| Formula | Symmetry | Theory | Remark | Result |
|---|---|---|---|---|
| Li8Ti3TaN8 | P-3m1 | DFT-r2SCAN | - | magnetic moment 0.00 μB per formula unit |
| Mn₅S₄Se | Cm, monoclinic | DFT-r2SCAN | not the ground state | total magnetic moment per formula unit 25.0 μB |
| Gd₇CoSc₈O₁₆ | R-3m, rhombohedral | DFT-r2SCAN | the magnetic order is undecided | net magnetic moment 10.03 μB/formula unit |
| Cs₂Hg₂O₃ | Imm2, orthorhombic | DFT-r2SCAN | - | net magnetic moment per f.u. 0.00 μB |
| CsCoTi₂O₆ | C2/m, monoclinic | r²SCAN+rVV10 | - | total spin moment 0.00 μB per formula unit |
| PdNi₂Al | P4/mmm, tetragonal | AM05+SOC | another spin order may be lower | total spin moment per formula unit 0.61 μB |
| Na5CrNi4O10 | R-3m | PBE+U | another spin order may be lower | magnetic moment per formula unit 7.0 μB |
| YCu2Si2 | I4/mmm | DFT-r2SCAN | - | magnetic moment 0.00 μB/formula unit |
| NiPd6In | Fm-3m | DFT-r2SCAN | - | total spin moment per formula unit 0.00 μB |
| LaLuSb | I4/mmm, tetragonal | DFT-r2SCAN | - | magnetic moment per formula unit 0.00 μB |
| KTlIn₂TeSe₃ | P4/mbm, tetragonal | r²SCAN+rVV10 | - | magnetic moment 0.00 μB/formula unit |
| post-perovskite calcium iridate | - | HSEsol | other calculations of this phase find no net moment | total spin moment 1.0 μB per formula unit |
| Cu₁₇O₁₈ | P-1, triclinic | r²SCAN+U+rVV10 | - | net magnetic moment per f.u. 0.00 μB |
| SrCu₄As₂ | R-3m, rhombohedral | DFT-r2SCAN | - | total magnetic moment 0.00 μB per formula unit |
| Ca₃FeNb₂O₉ | P-3m1, trigonal | DFT-r2SCAN | another spin order may be lower | total spin moment 4.00 μB per formula unit |
| Ni₃Rh₅ | P-6m2, hexagonal | DFT-r2SCAN | - | net moment 6.75 μB/formula unit |
| Os2AgAu2Al3 | P4mm | DFT-r2SCAN | - | total spin moment per formula unit 0.00 μB |
| MnFeP₂ | Pmc2₁, orthorhombic | DFT-PBEsol | other calculations of this phase find no net moment | magnetic moment 0.96 μB per formula unit |
| LiBiTe2 | P-3m1 | rev-vdW-DF2 | - | magnetic moment 0.00 μB/formula unit |
| Rb2PtAs2 | Cmcm | r²SCAN+rVV10 | - | magnetic moment 0.00 μB/formula unit |
| RhTe₆Br₃ | R-3c, rhombohedral | r²SCAN+rVV10 | - | net magnetic moment per f.u. 0.00 μB |
| technetium trioxide | Pnma, orthorhombic | DFT-r2SCAN | the magnetic order is undecided | M_tot 0.00 μB per formula unit |
| Ti₂CrC₂N | I4mm, tetragonal | WC | another spin order may be lower | net magnetic moment per f.u. 1.55 μB |
| Mo₁₉O₄₉ | P1, triclinic | r²SCAN+U | - | net moment per formula unit 0.00 μB |